Computed values

r2SCAN run on rhombohedral SrRh2Cu (space group R3m, rhombohedral) finished: net magnetization = 0.14 T, Fermi-level spin polarization = -50 %
optB86b-vdW run on VCu2 (space group P6/mmm), (10-10) surface, 14.3 Å film finished: density of states within about 0.2 eV of the Fermi energy = 0.840 states/eV per atom
DD-RSH-CAM run on B-Nb2O5 (space group C2/c), Ge on Nb's site finished: (0/−1) charge transition level below the CBM = 2.54 eV
PBEsol run on cubic AgCuAl6 (space group Fm-3m, cubic) finished: bulk elastic modulus = 95 GPa
r²SCAN+U+rVV10 run on monoclinic ZrS3 (space group P2_1/m, monoclinic) finished: G = 26 GPa, Young's modulus of elasticity = 65 GPa
r2SCAN run on orthorhombic Cu3AsS4, (100) surface, terminated by CuAsS2 over Cu2S2 and, on the other side, terminated by Cu2S2 over CuAsS2 finished: avg. surface energy γ_s = 0.33 J m⁻², mean tensile surface stress averaged over in-plane directions = 0.6 N/m
r2SCAN run on tetragonal SrHfO3 (space group I4/mcm), Na substituting for Hf, 25% Na finished: lattice parameter along the a axis = 5.736 Å, unit cell dimension c = 8.464 Å, average distance from the impurity site to the 6 nearest atoms = 2.296 Å, change in average atomic volume = 2.506 %
PBEsol+D3(BJ) run on Ba3Ge4 (space group Immm), (100) surface, 10.6 Å film finished: density of states within about 0.2 eV of the Fermi energy = 0.409 states/eV per atom
r2SCAN run on Hf3Pt12In (space group P4/mmm) finished: DOS at the Fermi level (SOC included) = 0.30 per eV per atom
r2SCAN run on orthorhombic TiSi3 (space group Cmcm, orthorhombic) finished: volume = 15.4 Å³ per atom
HSE06 run on Y3Au2Si (space group P4/mmm) finished: density of states within about 0.2 eV of the Fermi energy = 0.486 states/eV per atom
r²SCAN+U run on orthorhombic MgFeMoO4 (space group Imma, orthorhombic) finished: density = 5.09 g/cc, energy relative to the most stable decomposition products = -1 meV atom⁻¹